First-principles data

compound	space group	method	spin polarisation at Fermi level [%]
Tl₃Cu₂NiF₉	P3̄m1	r²SCAN+U	-100
Rh₄Cu₃	I4/mmm	DFT-r2SCAN	6
Nb₂Pd₉Al	P4/mmm	DFT-r2SCAN	39